DFT results

Zn3Ga8 (Pm-3m)
functional: r²SCAN
Zn 3d contribution to N(EF) in states per eV per Zn atom: 0.016
Ga 4s contribution to N(EF) in states per eV per Ga atom: 0.083
Ga 4p contribution to N(EF) in states per eV per Ga atom: 0.29

ScZrFeSi2 (C2/m)
functional: r²SCAN
Sc 3d contribution to N(EF) in states per eV per Sc atom: 0.43
Zr 4d contribution to N(EF) in states per eV per Zr atom: 0.60
Fe 3d contribution to N(EF) in states per eV per Fe atom: 0.71
Si 3p contribution to N(EF) in states per eV per Si atom: 0.10

NiCrSe4 (P2/m)
functional: r2SCAN+rVV10
Ni 3d contribution to N(EF) in states per eV per Ni atom: 0.18
Cr 3d contribution to N(EF) in states per eV per Cr atom: 0.27
Se 4p contribution to N(EF) in states per eV per Se atom: 0.45

Pd3S8 (R-3)
functional: r²SCAN
Pd 4d contribution to N(EF) in states per eV per Pd atom: 0.51
S 3p contribution to N(EF) in states per eV per S atom: 0.31

FeNiRh2Pt (P21/m)
functional: r²SCAN
Fe 3d contribution to N(EF) in states per eV per Fe atom: 0.36
Ni 3d contribution to N(EF) in states per eV per Ni atom: 0.64
Rh 4d contribution to N(EF) in states per eV per Rh atom: 0.75
Pt 5d contribution to N(EF) in states per eV per Pt atom: 0.54

Sc2Au (Pnma)
functional: r²SCAN
Sc 3d contribution to N(EF) in states per eV per Sc atom: 0.64
Au 5d contribution to N(EF) in states per eV per Au atom: 0.047

U3Ni3Sn4 (I-43d)
functional: r²SCAN
U 6d contribution to N(EF) in states per eV per U atom: 0.45
U 5f contribution to N(EF) in states per eV per U atom: 1.67
Ni 3d contribution to N(EF) in states per eV per Ni atom: 0.51
Sn 5s contribution to N(EF) in states per eV per Sn atom: 0.022
Sn 5p contribution to N(EF) in states per eV per Sn atom: 0.32

ScFeZn11 (C2/m)
functional: r²SCAN
Sc 3d contribution to N(EF) in states per eV per Sc atom: 0.90
Fe 3d contribution to N(EF) in states per eV per Fe atom: 1.08
Zn 3d contribution to N(EF) in states per eV per Zn atom: 0.008

Ba2InGe2 (P4/mbm)
functional: r²SCAN
Ba 5d contribution to N(EF) in states per eV per Ba atom: 0.52
In 5s contribution to N(EF) in states per eV per In atom: 0.080
In 5p contribution to N(EF) in states per eV per In atom: 0.57
Ge 4s contribution to N(EF) in states per eV per Ge atom: 0.023
Ge 4p contribution to N(EF) in states per eV per Ge atom: 0.46

Ba3Ge4Si2 (C2/m)
functional: r²SCAN
Ba 5d contribution to N(EF) in states per eV per Ba atom: 0.38
Ge 4s contribution to N(EF) in states per eV per Ge atom: 0.014
Ge 4p contribution to N(EF) in states per eV per Ge atom: 0.30
Si 3p contribution to N(EF) in states per eV per Si atom: 0.31

SrPdSn (C2/m)
functional: r²SCAN
Sr 4d contribution to N(EF) in states per eV per Sr atom: 0.42
Pd 4d contribution to N(EF) in states per eV per Pd atom: 0.21
Sn 5s contribution to N(EF) in states per eV per Sn atom: 0.053
Sn 5p contribution to N(EF) in states per eV per Sn atom: 0.54

FePt4ZnGa2 (P4/mmm)
functional: r²SCAN
Fe 3d contribution to N(EF) in states per eV per Fe atom: 0.46
Pt 5d contribution to N(EF) in states per eV per Pt atom: 0.19
Zn 3d contribution to N(EF) in states per eV per Zn atom: 0.007
Ga 4s contribution to N(EF) in states per eV per Ga atom: 0.047
Ga 4p contribution to N(EF) in states per eV per Ga atom: 0.24

La4Ni2InGe4 (C2/m)
functional: r²SCAN
La 5d contribution to N(EF) in states per eV per La atom: 0.46
La 4f contribution to N(EF) in states per eV per La atom: 0.059
Ni 3d contribution to N(EF) in states per eV per Ni atom: 0.51
In 5s contribution to N(EF) in states per eV per In atom: 0.013
In 5p contribution to N(EF) in states per eV per In atom: 0.29
Ge 4s contribution to N(EF) in states per eV per Ge atom: 0.014

Ti4Ni4Ge7 (I4/mmm)
functional: r²SCAN
Ti 3d contribution to N(EF) in states per eV per Ti atom: 1.16
Ni 3d contribution to N(EF) in states per eV per Ni atom: 0.46
Ge 4s contribution to N(EF) in states per eV per Ge atom: 0.017
Ge 4p contribution to N(EF) in states per eV per Ge atom: 0.17

ScFeIr (Imma)
functional: r²SCAN
Sc 3d contribution to N(EF) in states per eV per Sc atom: 0.39
Fe 3d contribution to N(EF) in states per eV per Fe atom: 0.51
Ir 5d contribution to N(EF) in states per eV per Ir atom: 0.40

Ca2NiIrSb2 (Ibam)
functional: r²SCAN
Ca 3d contribution to N(EF) in states per eV per Ca atom: 0.28
Ni 3d contribution to N(EF) in states per eV per Ni atom: 0.57
Ir 5d contribution to N(EF) in states per eV per Ir atom: 0.51
Sb 5s contribution to N(EF) in states per eV per Sb atom: 0.012
Sb 5p contribution to N(EF) in states per eV per Sb atom: 0.34